Simulation summary

Ga3 Ir1 Ti2 in P6₃/mmc, no. 194
functional: r²SCAN
volume of the unit cell (Z = 2): 185.4 Å³
volume per atom: 15.45 Å³

Sr3P14 in P21/c
functional: r²SCAN
volume of the unit cell: 810.6 Å³
number of atoms in the cell: 34

Fe2 Ni5 V1 in I4/mmm, no. 139
functional: PBEsol
remark: doubtful
volume of the unit cell: 172.9 Å³
number of atoms in the cell: 16

Ni5 Sc1 in P6/mmm, no. 191
functional: r²SCAN
volume of the unit cell (Z = 1): 74.94 Å³

Ge3 Ta2 Zr1 in P2₁/c, no. 14
functional: r²SCAN
volume of the unit cell: 1266 Å³
number of formula units Z: 12

Cl6 Mg1 Sn1 in R3̄, no. 148
functional: PBEsol
volume of the unit cell (hexagonal axes): 560.8 Å³
number of atoms in the cell: 24

C1 Ge3 Si4 in P3m1, no. 156
functional: PBEsol
volume of the unit cell: 146.4 Å³
number of formula units Z: 1
volume per atom: 18.30 Å³

zincblende scandium nitride
functional: PET-OMat-S (machine-learned potential)
volume of the unit cell: 117.3 Å³
number of formula units Z: 4

F1 H1 Mg4 N2 in Imma, no. 74
functional: HSE06
volume of the unit cell (Z = 4): 353.2 Å³

Hf2ON in R-3m
functional: optB86b-vdW
volume of the unit cell (hexagonal axes, Z = 3): 140.0 Å³

Au5 Ca1 in F4̄3m, no. 216
functional: PBEsol
volume of the unit cell (Z = 4): 460.1 Å³

Bi2 O6 Ti1 Zn1 in R3, no. 146
functional: PBEsol
volume of the unit cell (hexagonal axes, Z = 3): 377.0 Å³